Simulation summary

At the r2SCAN level, ScNiCuIn in F-43m shows a Sc 3d PDOS at EF (states/eV/Sc atom) of 0.81, a Ni 3d PDOS at EF (states/eV/Ni atom) of 0.62, a Cu 3d PDOS at EF (states/eV/Cu atom) of 0.14, an In 5s PDOS at EF (states/eV/In atom) of 0.026 and an In 5p PDOS at EF (states/eV/In atom) of 0.46.
At the r2SCAN level, orthorhombic SrCa2Pt2 in Cmc21, No. 36 shows a perceptual lightness L* of 71, a redness (a*) of 3, a colour coordinate b* of 9 and a C* (CIELAB color) of 10.
According to r2SCAN+rVV10, monoclinic Sr2(CN2)I2 in C2/m, No. 12 has a second-order elastic constant C44 of 9.9 GPa, a second-order elastic constant C55 of 21.0 GPa, a second-order elastic constant C66 of 6.1 GPa, a second-order elastic constant C15 of -3.2 GPa, a second-order elastic constant C25 of -3.0 GPa and a second-order elastic constant C35 of -0.3 GPa.
At the r2SCAN+rVV10 with HSE06 band edges level, a Pm atom occupying a Tb lattice site (Pm_Tb) in monoclinic Cs3Tb2DyS6 in C2/m, No. 12 (remark: 4f levels left out) shows a trap level Et − Ev (+/0) of 0.01 eV and a trap depth Ec − Et (+/0) of 2.98 eV.
According to HSE06, rhombohedral EuCu3Se3 in R-3, No. 148 has a theoretical bandgap of 0.00 eV.
According to r2SCAN with HSE06 band edges, a Cr atom occupying a Li lattice site (Cr_Li) in orthorhombic Li3BS3 in Pnma, No. 62 (8d site (0.17, 0.51, 0.6), growth conditions most favorable to the defect) (remark: further charges may be stable) has a defect formation energy ΔHD,q (q = +2, EF = EV) of -0.83 eV, a defect formation energy ΔHD,q (q = +1, EF = EV) of 0.04 eV, a defect formation energy ΔHD,q (q = 0, EF = EV) of 2.30 eV and a defect formation energy ΔHD,q (q = -1, EF = EV) of 6.02 eV.
According to r2SCAN, monoclinic Cs2RbRuO4 in C2, No. 5 has a mean Bader charge on cesium atoms of 0.85 e, a mean Bader charge on rubidium atoms of 0.85 e, a mean Bader charge on ruthenium atoms of 1.78 e and a mean Bader charge on oxygen atoms of -1.08 e.
At the r2SCAN+rVV10 level, the interface between Au(111) and β-silicon nitride-structured Si3N4(0001) shows an equilibrium interface separation deq of 2.09 Å.
At the HSE06 level, a Si–Li defect pair (Si_As–Li_i) in GaAs shows an association energy (Fermi level at the valence band maximum, positive if bound) of 0.40 eV, an association energy (Fermi level in the middle of the gap, positive if bound) of 0.40 eV, an association energy (Fermi level at the conduction band minimum, positive if bound) of 0.40 eV and an association energy (neutral defects, positive if bound) of 1.74 eV.
At the r2SCAN level, the C interstitial (C_i) in melt-quenched amorphous lanthanum-silicon-oxygen (18.2 at.% La, 18.2 at.% Si and 63.6 at.% O) (avg. over sites) (remark: the same calculation in HSE06 failed its lab check; a learned potential made the glass) shows a trap level Et − Ev (-/3-) of 3.45 eV, a trap level Et − Ev (2-/4-) of 3.52 eV, a trap level Et − Ev (2+/-) of 2.72 eV, a trap level Et − Ev (-/4-) of 3.38 eV and a trap level Et − Ev (2+/2-) of 2.81 eV.
According to r2SCAN+rVV10 with HSE06 band edges, a F atom occupying a Se lattice site (F_Se) in orthorhombic Ba2BiInSe5 in Cmc21, No. 36 (Wyckoff position 4a at (0, 0.5, 0.91), chemical potentials most favourable to the defect) has a ΔHf (EF = E_VBM + Eg/2) of 0.93 eV.
At the r2SCAN + spin-orbit coupling level, conduction electrons in rhombohedral ZnO in R3m, No. 160 shows a Seebeck coefficient S at T = 900 K and doping concentration 1e+18 cm⁻³ of -432 μV K⁻¹, a Seebeck coefficient S at T = 900 K and doping concentration 1e+19 cm⁻³ of -241 μV K⁻¹ and a Seebeck coefficient S at T = 900 K and doping concentration 1e+20 cm⁻³ of -92 μV K⁻¹.